Simulation summary

TeSe₃O in P1, +3% axial strain in the [010] direction by B3PW91 -> calculated minimum direct band gap 2.352 eV
β-BaVSi₂O₇ by r2SCAN+U and HSE06 -> max. polar LO freq. 1179 cm-1
Y₅N in R3̄m, -2.25% axial strain in the [11̄00] direction by DFT-PBEsol -> cell volume per atom 25.3 A^3/atom
V₃CoRh₆ in P2₁/m by DFT-r2SCAN -> cell volume per atom 13.3 A^3/atom
AlBiO₃ in C2/m, biaxial ε∥ = +2%, (001) plane by TASK -> strong optical absorption onset E_onset at 10 μm⁻¹ 4.521 eV, reflectivity at 589 nm 12.85 %, refractive index at 589 nm 2.117, extinction coefficient k at 589 nm 0.000, refractive index at 193 nm 2.551, extinction coefficient k at 193 nm 1.181
Na₄AgPd₃O₈ in C2/m by DFT-r2SCAN -> formation energy per atom -1.01 eV per atom
Ba₂RhPt₃Sb₄ in P4̄m2 by DFT-r2SCAN -> cell volume per atom 24.1 A^3/atom
film of PtGe (001) [Pnma] on Cu₂ZnSiTe₄ (001) [I4̄2m] by r2SCAN+rVV10 with HSE06 band edges (remark: this method failed a lab check: a barrier's change between two metals on one substrate) -> n-SBH 0.266 eV, p-SBH 0.612 eV
KH₂PO₄ in Fdd2, neutral K vacancy, potassium-rich environment by DFT-r2SCAN -> defect formation energy without geometry optimisation 6.47 eV, change in total magnetic moment 1 μB
Sr₂AuZn₃Ge₄ in P4̄m2 by DFT-r2SCAN -> elastic constant C11 103 GPa, elastic constant C12 41.8 GPa, elastic constant C13 53.2 GPa, elastic constant C33 114 GPa, elastic constant C44 33.5 GPa, elastic constant C66 31.8 GPa
Sr₂AgSi₃ in Fmmm by DFT-r2SCAN -> Sr 4d partial density of states at the Fermi level per eV per Sr atom 0.14, Ag 4d partial density of states at the Fermi level per eV per Ag atom 0.010, Si 3p partial density of states at the Fermi level per eV per Si atom 0.11
Fe₂Ga in P6̄2m by DFT-r2SCAN -> intraband plasma frequency 5.62 eV, root mean square (RMS) electron velocity on the Fermi surface 6.60 ×10⁵ m/s, ρ0λ product 12.6 ×10⁻¹⁶ Ω m², ħω_p,min 5.12 eV, Drude plasma energy (maximum over directions) 5.85 eV, ρλ product along the best axis 12.4 ×10⁻¹⁶ Ω m²
La₃GdO₄Cl₄ in Pmm2 by DFT-HSE06 -> calculated electronic band gap 5.75 eV
ordered Hf₃In₀.₂₅Al₀.₇₅ in P4/mmm by DFT-r2SCAN -> real part of the dielectric constant at a wavelength of 633 nm 0.63, absorptive part ε2 of the complex permittivity for 633 nm light 30
Rb₂VSe₅ in C2 by r2SCAN+rVV10 -> effective mass of electrons 0.39 m_0
Sr₃WO₆ in R3̄ by DFT-r2SCAN -> calculated density 5.64 g/cm3, decomposition energy ΔEd (compound minus competing phases) 22 meV/atom, atomisation energy per atom 6.00 eV per atom
FePd₉Sn₂ in P4/mmm by r2SCAN with spin–orbit coupling -> magnetic anisotropy constant K -0.39 MJ/m³, E_MCA -0.45 meV per magnetic atom, spin part of the magnetisation 0.30 T
UFe₆Ge₆ in P6/mmm by DFT-r2SCAN -> electronic DOS in a window of about ±0.4 eV centered on the Fermi energy 0.726 states/eV per atom, spin polarization near the Fermi level 2.51 %, maximum site-projected spin moment 2.552 μB
Mg₂ZnCrN₄ in I4̄2m by DFT-r2SCAN -> K/μ 2.19, longitudinal sound velocity 7.74 km s⁻¹, shear wave velocity 4.13 km s⁻¹, vm 4.61 km s⁻¹, Debye temperature (ΘD) 604 K, minimum lattice contribution to the thermal conductivity 1.7 W m⁻¹ K⁻¹
ScTi₂Ir₂ in Cmcm by DFT-r2SCAN -> DOS at EF 0.55 per eV per atom
FeNi₆As in P4/mmm by DFT-r2SCAN -> cell volume per atom 11.1 A^3/atom
Pb₂B₂O₅ in P1, Bi substituting for Pb, Wyck. 1a, frac. coords. 0.75 0.49 0.17, most defect-favoring growth limit by r2SCAN with HSE06 band edges (remark: further charges may be stable) -> E_f(q = +1, EF = E_VBM) -1.86 eV, E_f(q = 0, EF = E_VBM) 1.05 eV, E_f(q = -1, EF = E_VBM) 3.98 eV
RbU₂O₅F in P4/mmm by DFT-HSE06 -> calculated electronic band gap 3.78 eV
Zn₂Cd₄SeTe₅ in P3m1, +3% biaxial strain in (0001), no Poisson relaxation by DFT-PBEsol (remark: without LO-TO splitting) -> highest-frequency Γ mode without LO–TO splitting 205 cm-1